DFT results

Calculations on a (010) slab of KDy(SO4)2·H2O in P21/c (OH-terminated, with OH and O beneath) with r2SCAN meta-GGA yield a surface energy σ of 0.33 J/m2. Calculations on the (010) surface of Fe3Co7 in C2/m with r2SCAN meta-GGA yield a surface energy σ of 2.53 J/m2. Calculations on a (012) slab of GaAlAsP in I212121 with r2SCAN+rVV10 yield a surface energy σ of 1.01 J/m2. Calculations on the (111) surface of CaYGaGeO6 in Pm with r2SCAN+rVV10 yield a surface energy σ of 1.71 J/m2. With r2SCAN meta-GGA, we obtain for a (100) slab of Ge2Ta2O9 in C2/c a surface energy σ of 0.93 J/m2. Calculations on a (11-23) slab of Ba3Ta2O8 in R-3m with r2SCAN meta-GGA yield a surface energy σ of 0.64 J/m2. With r2SCAN meta-GGA, we obtain for a (103) slab of gadolinium cuprate in I4/mmm (remark: may be polar) a surface energy σ of 1.25 J/m2. With r2SCAN meta-GGA, we obtain for a (100) slab of AgCu3I4 in Pmn21 a surface energy σ of 0.11 J/m2. Calculations on a (001) slab of Zr3NiO in Cmcm (terminated by a half layer of O, with Zr beneath) with r2SCAN meta-GGA yield a surface energy σ of 1.87 J/m2. With r2SCAN meta-GGA, we obtain for a (111) slab of Ta2ZnGa5 in P-4m2 a surface energy σ of 1.58 J/m2. Calculations on a (110) slab of CaSc4Ga5 in P4/mmm (9.5 Å thick film) with PET-OMAD-S (machine-learned potential) yield a surface energy σ of 1.08 J/m2. Calculations on a (110) slab of Tl2SrSb4Si4O20 in Pc with r2SCAN+rVV10 (remark: may be polar) yield a surface energy σ of 1.24 J/m2.